Computed values

Compound	Symmetry	Method	Remark	Mixing energy relative to Li2H4O2BrI and Na2H4O2BrI in the Pmm2 structure [meV atom⁻¹]
NaLiH4O2BrI	Pm	MACE-MPA-0 (machine-learned potential)	doubtful: the cell and its end members may not have kept one structure	0.956